According to r²SCAN, the (301) surface plane of Y$_2$MgNi$_2$ intermetallic [No. 127] (spin polarisation off) has a surface energy of 1.24 J m⁻².
According to r2SCAN+rVV10, potassium iron selenide (KFeSe$_2$) [No. 15] has a maximum magnetic moment on an individual atom of 3.31 μ_B and a spontaneous magnetization of 0.00 T. Experiment gives it an ordered moment of 3 μB (for Fe, moment perpendicular to chain).